| Formula | Symmetry | Method | Remark | Result |
|---|---|---|---|---|
| monoclinic Mg2Cd2S3Se | C2 | r2SCAN | - | unit-cell volume (32 atoms) 793.6 Å³ |
| trigonal Ir24Zn13Si11 | P-3m1 | r2SCAN | - | unit-cell volume (Z = 1) 629.3 Å³ |
| CdI2-type HfS2 | - | vdW-DF-cx | - | unit-cell volume 65.54 Å³; number of atoms in the cell 3 |
| monoclinic ZrCl4 | P2/c | B3LYP | it relaxed far from the starting structure | unit-cell volume (Z = 2) 748.6 Å³ |
| rhombohedral CsICl2 | R-3m | HSE06+D3 | - | unit-cell volume (hexagonal axes, Z = 3) 409.2 Å³; volume per atom 34.10 Å³ |
| trigonal InBNP | P3m1 | PBE+D3(BJ) | - | unit-cell volume 112.3 Å³; number of atoms in the cell 8 |
| rhombohedral In4Te3 | R-3m | r2SCAN+rVV10 | - | unit-cell volume (hexagonal axes, 21 atoms) 629.5 Å³ |
| HfAl4 | I4/m | r2SCAN | - | unit-cell volume (Z = 2) 170.4 Å³ |